Calculated properties

With DFT (LDA), we obtain for CdI2-type FeBr2 (P-3m1) a unit-cell volume (Z = 1) of 67.37 Å³.

Calculations on NiAs-type zirconium monotelluride (P6_3/mmc) with PET-OMAD-S (machine-learned potential) yield a unit-cell volume (4 atoms) of 93.03 Å³.

Calculations on hexagonal RbLaO2 (P6_3/mmc) with DFT-PBEsol yield a unit-cell volume (Z = 2) of 154.1 Å³.

With PET-OMat-S (machine-learned potential), we obtain for cubic VMnCoSi (F-43m) a unit-cell volume (Z = 4) of 180.4 Å³.

With DFT-r2SCAN, we obtain for orthorhombic GdIrBi (Pnma) a unit-cell volume of 275.0 Å³ and a number of formula units Z of 4.

Calculations on tetragonal Mo3Si5 (P4/mmm) with DFT-r2SCAN yield a unit-cell volume of 108.0 Å³ and a number of formula units Z of 1.

Calculations on trigonal WSnMo2Te8 (P3m1) with rev-vdW-DF2 yield a unit-cell volume (Z = 1) of 318.1 Å³.

Calculations on rhombohedral CoAg2Al2 (R3m) with DFT-r2SCAN yield a unit-cell volume (hexagonal axes, Z = 3) of 227.5 Å³.